DFT results

GGA-PBEsol gives AlB2 (P6/mmm) a unit cell volume (Z = 1) of 25.47 Å³. r2SCANh gives zincochromite (ZnCr$_2$O$_4$) a unit cell volume (Z = 8) of 572.9 Å³ and a volume per atom of 10.23 Å³. r²SCAN gives MnRh2Ga (Fm-3m) a unit cell volume of 218.3 Å³ and a number of formula units Z of 4. PET-MAD-S 1.6 (machine-learned potential) gives orthorhombic Al$_2$InN$_3$ (Immm) a unit cell volume of 117.0 Å³, a number of formula units Z of 2 and a volume per atom of 9.753 Å³. GGA-PBEsol predicts that tetragonal NaLaTi$_2$O$_6$ (P4/mmm) has a unit cell volume (10 atoms) of 115.4 Å³. Stillinger-Weber (force field) gives rhombohedral Hg$_2$Zn$_5$STe$_6$ (R3m) a unit cell volume (hexagonal axes) of 1189 Å³ and a number of atoms in the cell of 42. GGA-PBEsol predicts that LiAsSe2 (R3m) has a unit cell volume (hexagonal axes) of 247.3 Å³, a number of atoms in the cell of 12 and a volume per atom of 20.61 Å³. MACE-MPA-0 (machine-learned potential) gives hexagonal SrNi$_2$Ge (P6$_3$/mmc) a unit cell volume (8 atoms) of 159.4 Å³ and a volume per atom of 19.93 Å³. OFR2 gives cubic Cd$_6$HfO$_8$ (Fm-3m) a unit cell volume (Z = 4) of 825.4 Å³ and a volume per atom of 13.76 Å³. r2SCAN+rVV10 predicts that tetragonal HgZnGeTe$_4$ (I-4) has a unit cell volume (14 atoms) of 436.4 Å³. r²SCAN predicts that trigonal ScCuCdP$_2$ (P3m1) has a unit cell volume of 92.90 Å³ and a number of atoms in the cell of 5. r²SCAN gives trigonal AlB$_2$N$_2$As (P3m1) a unit cell volume of 60.37 Å³ and a number of atoms in the cell of 6.